| Compound | Symmetry | Theory | Entropy of lattice vibrations at 50 K [J/(mol K)] | Entropy of lattice vibrations at 100 K [J/(mol K)] | Entropy of lattice vibrations at 200 K [J/(mol K)] | Entropy of lattice vibrations at 298 K [J/(mol K)] | Entropy of lattice vibrations at 600 K [J/(mol K)] | Entropy of lattice vibrations at 1000 K [J/(mol K)] | observed |
|---|---|---|---|---|---|---|---|---|---|
| CaPd2As2 | I4/mmm | DFT-r2SCAN | 32.0 | 82.5 | 155.5 | 202.5 | 288.0 | 351.5 | - |
| BiCd2SbO6 | R3 | DFT-r2SCAN | 26 | 78 | 174 | 250 | 406 | 529 | - |
| MgTi2O4 | Imma | r²SCAN+U | 3.5 | 19.6 | 67.9 | 114.8 | 219.1 | 304.5 | - |
| CrNb4S8 | P63/mmc | DFT-r2SCAN | 13 | 62 | 187 | 291 | 500 | 662 | - |
| PbGa2O4 | Ama2 | DFT-r2SCAN | 22.4 | 58.1 | 121.1 | 170.8 | 275.8 | 361.2 | - |
| Ag6GeO4(SeO4) | I41/amd | DFT-r2SCAN | 74 | 184 | 352 | 474 | 722 | 917 | - |
| KZnSb | P63/mmc | r²SCAN+rVV10 | 21.0 | 54.0 | 99.0 | 127.5 | 179.1 | 216.9 | - |
| AgZn3(CO3)4 | C2 | DFT-r2SCAN | 24 | 98 | 244 | 358 | 616 | 842 | - |
| Pd5TlAs | P4/mmm | DFT-r2SCAN | 35.0 | 105.0 | 207.2 | 273.0 | 392.7 | 481.6 | - |
| lanarkite (Pb2O(SO4)) | - | DFT-r2SCAN | 40.0 | 92.8 | 167.2 | 220.8 | 336.0 | 431.2 | standard entropy 48.7 cal/(mol K) (298 K) |
| Cu3AsSe3S | Cm | DFT-r2SCAN | 39.2 | 109.6 | 218.4 | 292.0 | 427.2 | 528.8 | - |
| pyrochlore Dy2Tc2O7 | - | DFT-r2SCAN | 16 | 58 | 147 | 224 | 390 | 524 | - |
| ZnInAlO4 | Cmcm | DFT-r2SCAN | 7.7 | 30.8 | 82.6 | 128.1 | 231.0 | 315.0 | - |
| Be2TeS | I-42d | DFT-r2SCAN | 6.0 | 21.6 | 54.4 | 82.8 | 143.6 | 192.4 | - |
| FeB-type ZrGe | - | DFT-r2SCAN | 4.0 | 18.0 | 43.8 | 62.0 | 95.6 | 120.8 | - |
| BaVN2 | Cmce | DFT-r2SCAN | 10.0 | 30.4 | 66.0 | 94.4 | 154.4 | 203.2 | - |